Computed values

[r²SCAN] Ag6Hg3In2 (space group P-3): volume of the unit cell (Z = 2) = 451.0 Å³